Formula; Symmetry; Theory; Result
HfTiSe2Te2; Pm; r²SCAN+D3(BJ); unit cell volume (6 atoms) 157.7 Å³
TaNi; P4/mmm; r2SCAN meta-GGA; "unit cell volume (8 atoms) 114.0 Å³; volume per atom 14.25 Å³"
rhombohedral Hg2Zn2Se2TeS; R3m; DFT-LDA; "cell volume V (hexagonal axes) 600.0 Å³; number of formula units Z 3"
tetragonal Li5PS; P4/mmm; GGA-PBEsol; volume of the unit cell (Z = 1) 97.06 Å³